Calculated properties

## LiCaBi in Pnma
r²SCAN with spin-orbit coupling results
r²SCAN spin-splitting energy ΔE at the CBM: 0.000 meV
r2SCAN spin splitting at the valence band maximum: 0.000 meV
linear spin-splitting coefficient at the conduction band minimum (r2SCAN): 0.00 eV Å
linear spin-splitting coefficient at the valence band maximum (r2SCAN): 0.00 eV Å

## TiNb2Mo in Immm
DFT (r2SCAN) results
theoretical density: 8.02 g/cm^3
energy above the convex hull of competing phases: 16 meV atom⁻¹
crystal binding energy relative to isolated atoms: 5.85 eV/atom
density of states at the Fermi level: 1.09 per eV per atom

## ordered AlTe0.5Se0.5 in R3m
MACE-MPA-0+D3(BJ) (machine-learned potential) results
wavenumber of the lowest-lying optical phonon at the Brillouin zone centre (negative if imaginary): 59.12 cm⁻¹

## ZnIn2SnN4 in I-4
DFT (r2SCAN) results
computed VBM–CBM gap: 0.09 eV

## WNbC2 in P-6m2, on the lattice of TaNbC2
DFT (r2SCAN) results
DOS within ~0.2 eV of EF: 0.512 states/eV per atom
average vF: 3.651 10⁵ m/s
Drude plasma energy ħω_p averaged over directions: 4.311 eV
ħω_p,ab: 5.095 eV
ħω_p,c: 1.959 eV
ρ0λ averaged over transport directions: 11.46 10⁻¹⁶ Ω m²

## ScSiBr in P-3m1
DFT-PBE results
theoretical density: 3.43 g/cm^3
energy above the convex hull of competing phases: 86 meV atom⁻¹
crystal binding energy relative to isolated atoms: 4.42 eV/atom
density of states at the Fermi level: 0.24 per eV per atom

## Li2CeN2 in P-3m1
r²SCAN+rVV10 results
formation energy per atom: -1.15 eV/atom

## PtAg3 in Pm-3m
isotropic Eliashberg theory in r²SCAN results
isotropic Eliashberg Tc (r2SCAN): 0.0 K

## Li5Cr2H13 in P1
DFT (r2SCAN) results
theoretical density: 1.57 g/cm^3
energy above the convex hull of competing phases: 30 meV atom⁻¹
crystal binding energy relative to isolated atoms: 2.51 eV/atom

## HfVAs in P4/nmm
DFT (r2SCAN) results
theoretical density: 10.44 g/cm^3
energy above the convex hull of competing phases: 26 meV atom⁻¹
crystal binding energy relative to isolated atoms: 5.49 eV/atom
density of states at the Fermi level: 0.59 per eV per atom

## KNiRuF7 in Imma
DFT (r2SCAN) results
formation energy per atom: -2.32 eV/atom

## CdZn2SSe2 in I-4m2
PET-OMAD-S (machine-learned potential) results
C44: 32.21 GPa
ν_VRH: 0.328
aggregate compressional wave velocity VP: 4.261 km s⁻¹
vt (polycrystal): 2.154 km s⁻¹
Debye characteristic temperature from elastic data: 252.8 K

## Heusler ScNi2Ga
PBEsol, fully quasi-harmonic results
PBEsol orientation-averaged coefficient of linear thermal expansion α at 300 K in the full quasiharmonic approximation: 15.6 ppm/°C

## AuCuSn2 in P-3m1
DFT (r2SCAN) results
bulk elastic modulus: 90 GPa

## BaMg2Sb2 in P-3m1
PBE+D3(BJ) results
harmonic average of the effective mass of holes over crystal directions: 0.233 m0

## KTiNbO5 in P21/m
hybrid DFT (HSE06) results
computed VBM–CBM gap: 4.46 eV
measured: KTiNbO5 (Pnma): band gap 3.6 eV (powder)

## FLiBe (Li2BeF4) in Fddd
r²SCAN+rVV10 results
theoretical density: 2.55 g/cm^3
energy above the convex hull of competing phases: 39 meV atom⁻¹
crystal binding energy relative to isolated atoms: 4.84 eV/atom

## LiCo2O3 in P-3m1
r²SCAN+U+rVV10 results
mean atomic volume: 9.0 Å³ per atom

## SrFeO(BO3) in P-6
r²SCAN+U results
magnetic moment per atom: 0.00 μ_B/atom

## AlB2-type TiB2 in P6/mmm, +2.4% uniaxial strain along [1-100]
PET-MAD-S 1.6 (machine-learned potential) results
wavenumber of the lowest-lying optical phonon at the Brillouin zone centre (negative if imaginary): 463.8 cm⁻¹

## SrSnN2 in R-3m
DFT (r2SCAN) results
effective hole mass mh* along the direction of largest mass: 1.45 m0
energy separation to the next band at the valence band maximum: 0.63 eV
closest approach in energy of the next band to the lowest conduction band in the vicinity of the CBM: 2.42 eV
minimum energy spacing between the highest and second-highest valence bands near the band edge: 0.21 eV

## rhombohedral BaTiO3 in R3m
DD-RSH-CAM with spin-orbit coupling results
computed VBM–CBM gap: 4.94 eV
measured: BaTiO3 (tetragonal, P4mm): band gap 3.3 eV

## RbPdAuCl4 in P-1
DFT (r2SCAN) results
magnetic moment per atom: 0.00 μ_B/atom

## CsCl-type RuGa, +1% biaxial strain in the (110) plane
PET-MAD-S 1.6 (machine-learned potential) results
energy difference ΔE with respect to the unstrained lattice: 2.479 meV atom⁻¹
mean in-plane stress (negative in compression): 2.854 GPa

## Cs2CaAuBi in P4/nmm
DFT-PBE results
computed Eg (direct): 0.97 eV

## EuIrIn4 in Cmcm
DFT (r2SCAN) results
bulk elastic modulus: 69 GPa

## CrB-type niobium monoboride, -0.5% uniaxial strain along [010]
DFT-PBEsol results
resistivity ρ at 300 K: 8.8 micro-ohm cm
measured: unstrained NbB (CrB type, Cmcm): resistivity 64.5 μΩ cm (ceramic, hot-pressed)

## CaCuAsF in P4/nmm
DFT (r2SCAN) results
mean atomic volume: 16.3 Å³ per atom

## MgRhSi in Pnma
DFT (r2SCAN) results
shear elastic modulus: 57 GPa
tensile modulus: 151 GPa

## zinc-blende AlP in F-43m
DFT-PBEsol results
mean atomic volume: 20.4 Å³ per atom

## Cs2V4O9 in I-42d
r²SCAN+U results
energy advantage of parallel spin alignment over the best alternative arrangement: -3 meV per magnetic atom

## Ni11Fe4S16 in P3m1
DFT (r2SCAN) results
mean atomic volume: 14.7 Å³ per atom